First-principles data

According to r2SCAN+rVV10, TiAg2Cl6 in R-3 has a volume of the conventional unit cell (hexagonal axes) of 607.0 Å³, a number of atoms in the cell of 27 and a volume per atom of 22.48 Å³.
At the DFT (r2SCAN) level, Pt3Ge5 in Pmn21 shows a cell volume V (Z = 10) of 1447 Å³ and a volume per atom of 18.09 Å³.